Calculated properties

vanadium fluorophosphate [C2/c] by Boltzmann equation in the hybrid HSE06 → relative coherence contribution to the lattice thermal conductivity at 300 K (BTE, HSE06) 5.15 %, phonon ⟨Γ/ω⟩ at 300 K (HSE06, BTE) 1.53 %
Y3O4Cl [Cmcm] by Boltzmann equation in the hybrid HSE06 → relative coherence contribution to the lattice thermal conductivity at 300 K (BTE, HSE06) 9.44 %, phonon ⟨Γ/ω⟩ at 300 K (HSE06, BTE) 3.11 %, Tr(κ_ph)/3 at 300 K at the HSE06 level 3.9 W/m-K
α-vanadium(IV) oxide sulfate by Boltzmann equation in the hybrid HSE06+D3 → relative coherence contribution to the lattice thermal conductivity at 300 K (BTE, HSE06) 2.01 %, phonon ⟨Γ/ω⟩ at 300 K (HSE06, BTE) 1.03 %
FeLiGe2O6 [C2/c] by Boltzmann equation in the hybrid HSE06 → relative coherence contribution to the lattice thermal conductivity at 300 K (BTE, HSE06) 9.02 %, phonon ⟨Γ/ω⟩ at 300 K (HSE06, BTE) 2.56 %
VCa2O3 [P-3m1] by Boltzmann equation in the hybrid HSE06 → relative coherence contribution to the lattice thermal conductivity at 300 K (BTE, HSE06) 1.09 %, phonon ⟨Γ/ω⟩ at 300 K (HSE06, BTE) 0.98 %
alpha-aluminum oxide by Boltzmann equation in the hybrid HSE06 → relative coherence contribution to the lattice thermal conductivity at 300 K (BTE, HSE06) 1.73 %, ratio of κ_L along the most conductive direction to that along the least conductive at 300 K (Boltzmann transport, HSE06) 1.10, min. principal κ_L (300 K, BTE, HSE06) 34.53 W/m-K, mean phonon Γ/ω (HSE06, 300 K) 0.7 %, Tr(κ_ph)/3 at 300 K at the HSE06 level 35.72 W/m-K; vs observed: thermal conductivity = 30 W/(m K) (hexagonal)
VNbBa2O6 [I4/mmm] by Boltzmann equation in the hybrid HSE06 → relative coherence contribution to the lattice thermal conductivity at 300 K (BTE, HSE06) 6.95 %, phonon ⟨Γ/ω⟩ at 300 K (HSE06, BTE) 2.30 %